formula  symmetry  lab value  functional  remark  result
C15 YFe2  Fd-3m  ordered moment = 1.77 μB (MgCu2 type, for Fe), saturation moment per atom = 0.97 μB  r2SCAN  -  largest atomic moment 2.58 μB; magnetisation 0.86 T; size of the spin polarisation at Fermi level 75 %; lead of parallel spins over the best other order 54 meV per magnetic atom
RbCuF4  Cmcm  -  r2SCAN  -  largest atomic moment 1.09 μB; magnetisation 0.00 T; lead of parallel spins over the best other order -185 meV per magnetic atom
cubic elpasolite Rb2KVF6  -  -  r²SCAN+U  the magnetic order is undecided  largest atomic moment 1.54 μB; magnetisation 0.13 T; lead of parallel spins over the best other order 0.0 meV per magnetic atom
RbBaFe2O3N  P-1  -  r2SCAN  -  largest atomic moment 3.22 μB; magnetisation 0.00 T; lead of parallel spins over the best other order -588 meV per magnetic atom
Ca2EuB6  P6/mmm  -  r2SCAN  -  largest atomic moment 6.58 μB; magnetisation 0.73 T; size of the spin polarisation at Fermi level 43 %; lead of parallel spins over the best other order 26 meV per magnetic atom
La2MnFeO6  P2_1/c  -  r²SCAN+U  -  largest atomic moment 3.91 μB; magnetisation 0.00 T; lead of parallel spins over the best other order -84.2 meV per magnetic atom
MnHfN2  I4_1/amd  -  r²SCAN+rVV10  -  largest atomic moment 3.84 μB; magnetisation 1.16 T; size of the spin polarisation at Fermi level 4 %; lead of parallel spins over the best other order 15.7 meV per magnetic atom
Nd2Ni3IrP4  P-4m2  -  r2SCAN  4f moments left out; the magnetic order is undecided  largest atomic moment 0.24 μB; magnetisation 0.00 T; size of the spin polarisation at Fermi level 0.0 %; lead of parallel spins over the best other order -1 meV per magnetic atom
NiFe2TiO6  R3  -  r²SCAN+U  -  largest atomic moment 3.95 μB; magnetisation 0.23 T; lead of parallel spins over the best other order -124 meV per magnetic atom
Ca2CoNi3  P6_3/mmc  -  r2SCAN  -  largest atomic moment 1.82 μB; magnetisation 0.28 T; size of the spin polarisation at Fermi level 52 %; lead of parallel spins over the best other order 16 meV per magnetic atom
CaMn2PtO6  Cmmm  -  r²SCAN+U  -  largest atomic moment 2.92 μB; magnetisation 0.65 T; size of the spin polarisation at Fermi level 57 %; lead of parallel spins over the best other order 12.1 meV per magnetic atom
AgF3  R-3c  -  HSE06  -  largest atomic moment 0.90 μB; magnetisation 0.00 T